Task: estimate the r2SCAN+rVV10 result for CaGeSe$_2$ [P2$_1$/c, monoclinic].
Answer: unit cell volume (Z = 4) 405.8 Å³ and volume per atom 25.36 Å³

Q: What does GGA-PBEsol give for TiHfSi [P4/nmm, tetragonal]?
A: The cell volume (6 atoms) is 100.3 Å³.

Q: What does GGA-PBEsol give for GaAgCa$_2$ [Fm-3m, cubic]?
A: The cell volume V is 381.9 Å³, the number of atoms in the cell is 16 and the volume per atom is 23.87 Å³.

Task: estimate the r²SCAN result for ZnPdScF7 [P21212].
Answer: conventional cell volume (80 atoms) 1042 Å³

Q: What does GGA-PBEsol give for Cu2SiS3 [Imm2]?
A: The volume of the conventional unit cell (Z = 2) is 204.9 Å³ and the volume per atom is 17.08 Å³.

Q: What does r2SCAN+D3(BJ) give for GaAl$_5$ [Cmmm, orthorhombic]?
A: The unit cell volume is 188.5 Å³ and the number of atoms in the cell is 12.

Q: What does r2SCAN+rVV10 give for Bi$_7$Te [P-3m1, trigonal]?
A: The conventional cell volume (Z = 6) is 1695 Å³ and the volume per atom is 35.32 Å³.

Task: estimate the BLYP result for Ga2NAs [R3m].
Answer: conventional cell volume (hexagonal axes) 224.8 Å³ and number of atoms in the cell 12